Calculated properties

Crystal  Symmetry  Functional  Volume of the unit cell [Å³]  Number of formula units Z
V3WO8  P2/m  GGA-PBEsol  121.2  1